Calculations on Y2Cr2O7 (space group I41/a) with r²SCAN+U yield a density of 5.32 g/cm³ and an energy above competing phases of 38 meV/atom. Calculations on ScInS3 (space group R3m) with vdW-DF-cx yield a density of 3.72 g/cm³ and an energy above competing phases of 50 meV/atom. Calculations on InSnTe (space group R-3m) with r²SCAN+rVV10 yield a density of 5.56 g/cm³, an energy above competing phases of 16 meV/atom and a cohesive energy of 3.12 eV/atom. Calculations on Ta5Ge2Si (space group I4/mcm) with r²SCAN yield a density of 13.82 g/cm³, an energy above competing phases of 16 meV/atom, a cohesive energy of 7.02 eV/atom and a states at Fermi level of 0.51 per eV per atom. With r²SCAN, we obtain for a-Mo-Fe-N (15 at.% Fe and 9 at.% N, balance Mo) (remark: a learned potential made the glass) a density of 9.456 g/cm³, a mean coordination of 12.287, a mean bond length of 2.783 Å and a formation energy of 0.210 eV/atom. With r²SCAN+rVV10, we obtain for NaZnAs (space group P4/nmm) a density of 4.55 g/cm³, an energy above competing phases of -105 meV/atom and a cohesive energy of 2.49 eV/atom. Calculations on C18H5 (space group P2/m) with r²SCAN+rVV10 yield a density of 1.83 g/cm³, an energy above competing phases of 67 meV/atom and a cohesive energy of 6.54 eV/atom. Calculations on a-Ge-S-Te-Se (24 at.% S, 22 at.% Te and 12 at.% Se, balance Ge) with r²SCAN+rVV10 (remark: a learned potential made the glass) yield a density of 4.407 g/cm³, a Young's modulus of 24.403 GPa, a mean coordination of 2.850, a mean bond length of 2.464 Å and a formation energy of -0.105 eV/atom. With r²SCAN+rVV10, we obtain for HoIn15Sb16 (space group Cm) (NSP calculation) a density of 5.73 g/cm³. Calculations on Ca2La6CoRu (space group Fm-3m) with r²SCAN yield a density of 5.05 g/cm³. With r²SCAN, we obtain for NaCoPtO4 (space group P4122) a density of 7.23 g/cm³, an energy above competing phases of 2 meV/atom and a cohesive energy of 4.47 eV/atom. With PBEsol, we obtain for Mg13Se7S6 (space group R-3) a density of 3.58 g/cm³ and an energy above competing phases of 11 meV/atom. With r²SCAN+rVV10, we obtain for MgRu3Sb3 (space group P-6m2) a density of 8.99 g/cm³, an energy above competing phases of 354 meV/atom, a cohesive energy of 4.25 eV/atom and a states at Fermi level of 0.56 per eV per atom. Calculations on GaS2 (space group Ima2) with r²SCAN+rVV10 yield a density of 3.28 g/cm³, an energy above competing phases of 28 meV/atom and a cohesive energy of 3.71 eV/atom. Calculations on BaCoF6 (space group C2/m) with r²SCAN+U yield a density of 4.75 g/cm³. Calculations on Cs15AgPd8I16Cl32 (space group Cm) with HSEsol yield a density of 4.31 g/cm³ and an energy above competing phases of 12 meV/atom. Calculations on Mg6B14O26(SO4) (space group R3) with r²SCAN yield a density of 2.95 g/cm³, an energy above competing phases of 54 meV/atom and a cohesive energy of 6.23 eV/atom. With r²SCAN, we obtain for Cd4Sn3S7 (space group Imm2) a density of 5.513 g/cm³, a mean distance to the nearest neighbour of 2.736 Å, a lattice constant a of 3.941 Å, a lattice constant b of 5.677 Å, a lattice constant c of 27.73 Å and a mean distance from the Cd site to its 6 nearest neighbours of 2.767 Å. Calculations on MgTi2N3 (space group P-3m1) with r²SCAN yield a density of 4.65 g/cm³, an energy above competing phases of 0 meV/atom, a cohesive energy of 5.94 eV/atom and a states at Fermi level of 0.25 per eV per atom. With r²SCAN, we obtain for Cu2ZnGeSe2S2 (space group Pmn21) a density of 5.03 g/cm³, an energy above competing phases of 7 meV/atom and a cohesive energy of 3.50 eV/atom. With r²SCAN+rVV10, we obtain for Ba3Pt2Bi3 (space group Cmcm) a density of 9.54 g/cm³, an energy above competing phases of 36 meV/atom, a cohesive energy of 4.22 eV/atom and a states at Fermi level of 0.37 per eV per atom. Calculations on amorphous zirconium niobium oxide (Zr0.77Nb0.23O2.115) with r²SCAN+rVV10 (remark: a learned potential made the glass) yield a density of 5.28 g/cm³. With r²SCAN, we obtain for ordered Mg0.5Cd0.5HfN2 (space group P2/c) a density of 9.58 g/cm³, an energy above competing phases of 95 meV/atom and a cohesive energy of 5.62 eV/atom. With r²SCAN+rVV10, we obtain for YAlAs2 (space group P3m1) a density of 4.67 g/cm³, an energy above competing phases of 26 meV/atom, a cohesive energy of 4.75 eV/atom and a states at Fermi level of 0.08 per eV per atom. With HSE06, we obtain for hafnium disulphide (HfS2) (space group Pnma) a density of 7.590 g/cm³, a mean distance to the nearest neighbour of 2.631 Å, a lattice constant a of 6.770 Å, a lattice constant b of 3.861 Å, a lattice constant c of 8.123 Å and a mean distance from the S site to its first shell of neighbours of 2.647 Å. When HfS2 (hexagonal, P-3m1) is measured, the density is 6.03 g/cm³ (theoretical density). With r²SCAN, we obtain for BiInTaO6 (space group P42nm) a density of 8.37 g/cm³. Calculations on Zr4AsN3 (space group P63/mmc) with r²SCAN yield a density of 7.22 g/cm³, an energy above competing phases of 96 meV/atom, a cohesive energy of 6.70 eV/atom and a states at Fermi level of 0.19 per eV per atom. With r²SCAN, we obtain for LaThB4C2 (space group Pbam) a density of 7.48 g/cm³, an energy above competing phases of 96 meV/atom, a cohesive energy of 6.71 eV/atom and a states at Fermi level of 0.31 per eV per atom. Calculations on Er11Co4Al9 (space group Cmmm) with r²SCAN yield a density of 7.76 g/cm³, an energy above competing phases of 11 meV/atom and a states at Fermi level of 0.47 per eV per atom. With r²SCAN, we obtain for Fe3GaAl (space group R-3m) a density of 6.43 g/cm³. With r²SCAN+rVV10, we obtain for amorphous In10Sb8Te82 a density of 5.778 g/cm³, a mean coordination of 2.710, a mean bond length of 2.880 Å and a formation energy of -0.013 eV/atom. With r²SCAN+rVV10, we obtain for CuTiSbS4 (space group P3m1) a density of 4.32 g/cm³, an energy above competing phases of 90 meV/atom, a cohesive energy of 4.21 eV/atom and a states at Fermi level of 0.41 per eV per atom.